Calculated properties

SrPb5Te6 [C2/m] by DFT-HSE06 → mean distance from the Pb site to its 6 nearest neighbours 3.270 Å
PbSnSb2O8 [C2/m] by DFT-r2SCAN → mean distance from the Pb site to its 6 nearest neighbours 2.499 Å